Calculated properties

At the r2SCAN+rVV10 level, Bi2Sr2O2Te3 (No. 12) shows a bulk/shear modulus ratio of 1.91, a longitudinal elastic wave velocity (vl) of 3.09 km s⁻¹, a shear wave velocity of 1.72 km s⁻¹, a Debye-averaged speed of sound of 1.91 km s⁻¹, a θ_Debye of 188 K and a glass limit of κ_lat of 0.39 W/m·K. According to r²SCAN, CoMn3 (No. 139) (remark: metallic, and in good metals electrons carry most of the heat) has a bulk/shear modulus ratio of 1.39, a longitudinal elastic wave velocity (vl) of 5.36 km s⁻¹, a shear wave velocity of 3.25 km s⁻¹, a Debye-averaged speed of sound of 3.59 km s⁻¹, a θ_Debye of 455 K and a glass limit of κ_lat of 1.2 W/m·K. At the r²SCAN level, La2Pd3Cu (Pmm2) (remark: metallic, and in good metals electrons carry most of the heat) shows a bulk/shear modulus ratio of 5.31, a longitudinal elastic wave velocity (vl) of 3.61 km s⁻¹, a shear wave velocity of 1.40 km s⁻¹, a Debye-averaged speed of sound of 1.59 km s⁻¹, a θ_Debye of 169 K and a glass limit of κ_lat of 0.45 W/m·K. According to r²SCAN, Al2Ca3P4 (No. 15) has a bulk/shear modulus ratio of 1.58, a longitudinal elastic wave velocity (vl) of 6.82 km s⁻¹, a shear wave velocity of 4.00 km s⁻¹, a Debye-averaged speed of sound of 4.43 km s⁻¹, a θ_Debye of 469 K and a glass limit of κ_lat of 1.0 W/m·K. According to r2SCAN+U, AgFeSe2O8 (No. 12) has a bulk/shear modulus ratio of 1.86, a longitudinal elastic wave velocity (vl) of 4.14 km s⁻¹, a shear wave velocity of 2.32 km s⁻¹, a Debye-averaged speed of sound of 2.58 km s⁻¹, a θ_Debye of 321 K and a glass limit of κ_lat of 0.85 W/m·K. At the r²SCAN level, CuSr2O2F2 (No. 139) shows a bulk/shear modulus ratio of 1.96, a longitudinal elastic wave velocity (vl) of 5.80 km s⁻¹, a shear wave velocity of 3.20 km s⁻¹, a Debye-averaged speed of sound of 3.56 km s⁻¹, a θ_Debye of 436 K and a glass limit of κ_lat of 1.1 W/m·K. At the r²SCAN level, CrMn2GeSe6 (No. 146) (remark: metallic, and in good metals electrons carry most of the heat) shows a bulk/shear modulus ratio of 2.27, a longitudinal elastic wave velocity (vl) of 4.44 km s⁻¹, a shear wave velocity of 2.34 km s⁻¹, a Debye-averaged speed of sound of 2.61 km s⁻¹, a θ_Debye of 281 K and a glass limit of κ_lat of 0.66 W/m·K. At the r²SCAN level, Mg24Tb5 (No. 217) (remark: metallic, and in good metals electrons carry most of the heat) shows a bulk/shear modulus ratio of 1.75, a longitudinal elastic wave velocity (vl) of 4.76 km s⁻¹, a shear wave velocity of 2.71 km s⁻¹, a Debye-averaged speed of sound of 3.01 km s⁻¹, a θ_Debye of 309 K and a glass limit of κ_lat of 0.67 W/m·K. According to r²SCAN, Ho3Rh3Ga8 (Immm) (remark: metallic, and in good metals electrons carry most of the heat) has a bulk/shear modulus ratio of 1.95, a longitudinal elastic wave velocity (vl) of 4.43 km s⁻¹, a shear wave velocity of 2.45 km s⁻¹, a Debye-averaged speed of sound of 2.73 km s⁻¹, a θ_Debye of 312 K and a glass limit of κ_lat of 0.77 W/m·K.